r²SCAN gives cubic Co3Ge in Pm-3m a real part of the dielectric function at 633 nm of -4.9 and an imaginary part of the dielectric function at 633 nm of 18. HSE06 + SOC predicts that electrons in BiB4O6(OH)3 in P-1 (remark: The electrons are so heavy that they may hop rather than move in bands, which the calculation assumes) has a peak τ-scaled power factor σS²/τ at 300 K of 3.5 ×10¹⁰ W/(m K² s), a peak τ-scaled power factor σS²/τ at 600 K of 4.5 ×10¹⁰ W/(m K² s) and a peak τ-scaled power factor σS²/τ at 900 K of 4.6 ×10¹⁰ W/(m K² s).